Computed values

At the DFT (r2SCAN) level, monoclinic F₇PtSc [P2₁/c] shows a volume of the conventional unit cell (36 atoms) of 447.5 Å³. According to DFT (r2SCAN), rhombohedral Al₄AsGa₃P₆ [R3m] has a volume of the conventional unit cell (hexagonal axes) of 872.1 Å³ and a number of atoms in the cell of 42. At the DFT (r2SCAN) level, LiMgSc8Ag2Zn4 [P2/m] shows a volume of the conventional unit cell of 314.5 Å³, a number of atoms in the cell of 16 and a volume per atom of 19.66 Å³. According to DFT (r2SCAN), orthorhombic As₃Cd₂Cs₄Mg₂P [Fmm2] has a volume of the conventional unit cell of 1489 Å³ and a number of atoms in the cell of 48. According to r2SCAN+rVV10, triclinic In₂Sn₁₇ [P1] has a volume of the conventional unit cell (19 atoms) of 686.3 Å³. According to DFT (r2SCAN), CuHf2O5 [Pnma] has a volume of the conventional unit cell (Z = 4) of 396.8 Å³. According to DFT-PBE, orthorhombic In₉Ni₄Tb₁₁ [Cmmm] has a volume of the conventional unit cell (Z = 2) of 1154 Å³. According to hybrid DFT (HSE06), monoclinic C₃Mo₂Ta₂ [C2/m] has a volume of the conventional unit cell (Z = 2) of 164.9 Å³.